Simulation summary

r²SCAN+rVV10 run on Hg2ZnF8 (space group P-1, #2) finished: zinc electric field gradient (Vzz) = -2.51 ×10²¹ V/m², electric field gradient asymmetry η at the zinc nucleus = 0.41, magnitude of CQ(Zn) = 7.39 MHz, highest nuclear quadrupole resonance frequency of zinc = 2.15 MHz
DFT-r2SCAN run on MgCu2-type ScAl2 finished: scandium electric field gradient (Vzz) = 0.00 ×10²¹ V/m², aluminum electric field gradient (Vzz) = 0.55 ×10²¹ V/m², electric field gradient asymmetry η at the aluminum nucleus = 0.00, magnitude of CQ(Al) = 1.96 MHz, highest nuclear quadrupole resonance frequency of aluminum = 0.588 MHz
DFT-r2SCAN run on Sr2Cu3AgSn4 (space group P-4m2, #115) finished: strontium electric field gradient (Vzz) = 2.00 ×10²¹ V/m², electric field gradient asymmetry η at the strontium nucleus = 0.01, magnitude of CQ(Sr) = 14.8 MHz, highest nuclear quadrupole resonance frequency of strontium = 2.46 MHz, silver electric field gradient (Vzz) = -0.65 ×10²¹ V/m², electric field gradient asymmetry η at the silver nucleus = 0.00
DFT-r2SCAN run on Sr5PtIn2 (space group Pbam, #55) finished: indium electric field gradient (Vzz) = 10.7 ×10²¹ V/m², electric field gradient asymmetry η at the indium nucleus = 0.18, magnitude of CQ(In) = 199 MHz, highest nuclear quadrupole resonance frequency of indium = 33.1 MHz
DFT-r2SCAN run on ScZrGa4 (space group Imm2, #44) finished: scandium electric field gradient (Vzz) = -1.49 ×10²¹ V/m², electric field gradient asymmetry η at the scandium nucleus = 0.20, magnitude of CQ(Sc) = 7.92 MHz, highest nuclear quadrupole resonance frequency of scandium = 1.69 MHz, zirconium electric field gradient (Vzz) = -3.84 ×10²¹ V/m², electric field gradient asymmetry η at the zirconium nucleus = 0.35
DFT-r2SCAN run on Rb2Sn2Ge2O7 (space group P-3m1, #164) finished: germanium electric field gradient (Vzz) = 7.21 ×10²¹ V/m², electric field gradient asymmetry η at the germanium nucleus = 0.00, magnitude of CQ(Ge) = 34.2 MHz, highest nuclear quadrupole resonance frequency of germanium = 5.70 MHz
r²SCAN+rVV10 run on RbPbCuBr4 (space group P21/m) finished: copper electric field gradient (Vzz) = 1.42 ×10²¹ V/m², electric field gradient asymmetry η at the copper nucleus = 0.66, magnitude of CQ(Cu) = 7.57 MHz, highest nuclear quadrupole resonance frequency of copper = 4.05 MHz
DFT-r2SCAN run on PbBiO2At (space group I4mm) finished: lead electric field gradient (Vzz) = -16.6 ×10²¹ V/m², electric field gradient asymmetry η at the lead nucleus = 0.00, bismuth electric field gradient (Vzz) = -15.6 ×10²¹ V/m², electric field gradient asymmetry η at the bismuth nucleus = 0.00, magnitude of CQ(Bi) = 160 MHz, highest nuclear quadrupole resonance frequency of bismuth = 26.6 MHz
r²SCAN+rVV10 run on Tl2AgHgCl6 (space group C2/m, #12) finished: thallium electric field gradient (Vzz) = -3.06 ×10²¹ V/m², electric field gradient asymmetry η at the thallium nucleus = 0.12
r²SCAN+U run on K2CrF5 (space group Pnma) finished: chromium electric field gradient (Vzz) = -2.77 ×10²¹ V/m², electric field gradient asymmetry η at the chromium nucleus = 0.05, magnitude of CQ(Cr) = 10.0 MHz, highest nuclear quadrupole resonance frequency of chromium = 5.02 MHz
DFT-r2SCAN run on Pb2InTaO6 (space group C2/m, #12) finished: tantalum electric field gradient (Vzz) = -8.55 ×10²¹ V/m², electric field gradient asymmetry η at the tantalum nucleus = 0.40, magnitude of CQ(Ta) = 656 MHz, highest nuclear quadrupole resonance frequency of tantalum = 138 MHz
DFT-r2SCAN run on Ca2Au6Ge (space group P-3m1, #164) finished: calcium electric field gradient (Vzz) = -0.88 ×10²¹ V/m², electric field gradient asymmetry η at the calcium nucleus = 0.00, magnitude of CQ(Ca) = 0.870 MHz, highest nuclear quadrupole resonance frequency of calcium = 0.186 MHz, electric field gradient asymmetry η at the germanium nucleus = 0.00
DFT-r2SCAN run on Al(TeO3)F (space group P21/c, #14) finished: fluorine electric field gradient (Vzz) = 6.20 ×10²¹ V/m², electric field gradient asymmetry η at the fluorine nucleus = 0.75
r²SCAN+U run on BaTm2NiO5 (space group Immm, #71) finished: barium electric field gradient (Vzz) = -11.7 ×10²¹ V/m², electric field gradient asymmetry η at the barium nucleus = 0.66, magnitude of CQ(Ba) = 66.9 MHz, highest nuclear quadrupole resonance frequency of barium = 35.8 MHz, nickel electric field gradient (Vzz) = -13.7 ×10²¹ V/m², electric field gradient asymmetry η at the nickel nucleus = 0.03
DFT-r2SCAN run on TlTi2(PO4)3 (space group R-3c) finished: phosphorus electric field gradient (Vzz) = -0.71 ×10²¹ V/m², electric field gradient asymmetry η at the phosphorus nucleus = 0.73
DFT-r2SCAN run on Y2Ni4In3 (space group Cmce) finished: yttrium electric field gradient (Vzz) = 6.50 ×10²¹ V/m², electric field gradient asymmetry η at the yttrium nucleus = 0.35
DFT-r2SCAN run on Li3PaO4 (space group I4/mmm, #139) finished: protactinium electric field gradient (Vzz) = -4.66 ×10²¹ V/m², electric field gradient asymmetry η at the protactinium nucleus = 0.00
DFT-r2SCAN run on NiPt3Al (space group Cmcm) finished: nickel electric field gradient (Vzz) = -5.87 ×10²¹ V/m², electric field gradient asymmetry η at the nickel nucleus = 0.02, magnitude of CQ(Ni) = 23.0 MHz, highest nuclear quadrupole resonance frequency of nickel = 11.5 MHz, aluminum electric field gradient (Vzz) = -0.74 ×10²¹ V/m², electric field gradient asymmetry η at the aluminum nucleus = 0.43
DFT-r2SCAN run on Sc2MgAu4Zn (space group R-3m, #166) finished: scandium electric field gradient (Vzz) = 0.12 ×10²¹ V/m², electric field gradient asymmetry η at the scandium nucleus = 0.00, magnitude of CQ(Sc) = 0.613 MHz, highest nuclear quadrupole resonance frequency of scandium = 0.131 MHz, magnesium electric field gradient (Vzz) = -0.15 ×10²¹ V/m², electric field gradient asymmetry η at the magnesium nucleus = 0.00
DFT-r2SCAN run on Co2Ga (space group Pnma, #62) finished: gallium electric field gradient (Vzz) = 3.39 ×10²¹ V/m², electric field gradient asymmetry η at the gallium nucleus = 0.60, magnitude of CQ(Ga) = 14.0 MHz, highest nuclear quadrupole resonance frequency of gallium = 7.41 MHz
DFT-r2SCAN run on Ti4GeBi2 (space group I4/mcm, #140) finished: titanium electric field gradient (Vzz) = 1.85 ×10²¹ V/m², electric field gradient asymmetry η at the titanium nucleus = 0.16, magnitude of CQ(Ti) = 11.1 MHz, highest nuclear quadrupole resonance frequency of titanium = 2.36 MHz, germanium electric field gradient (Vzz) = 10.8 ×10²¹ V/m², electric field gradient asymmetry η at the germanium nucleus = 0.00
r²SCAN+rVV10 run on GaNb2Te4 (space group P21/c) finished: gallium electric field gradient (Vzz) = -12.3 ×10²¹ V/m², electric field gradient asymmetry η at the gallium nucleus = 0.61, magnitude of CQ(Ga) = 50.9 MHz, highest nuclear quadrupole resonance frequency of gallium = 27.0 MHz
r²SCAN+rVV10 run on CuNb2S4 (space group P3m1, #156) finished: copper electric field gradient (Vzz) = -4.26 ×10²¹ V/m², electric field gradient asymmetry η at the copper nucleus = 0.00, magnitude of CQ(Cu) = 22.7 MHz, highest nuclear quadrupole resonance frequency of copper = 11.3 MHz
r²SCAN+rVV10 run on Cs2AgGaCl6 (space group Fm-3m) finished: cesium electric field gradient (Vzz) = 0.00 ×10²¹ V/m², silver electric field gradient (Vzz) = 0.00 ×10²¹ V/m², gallium electric field gradient (Vzz) = 0.00 ×10²¹ V/m², chlorine electric field gradient (Vzz) = 16.2 ×10²¹ V/m², electric field gradient asymmetry η at the chlorine nucleus = 0.00, magnitude of CQ(Cl) = 32.0 MHz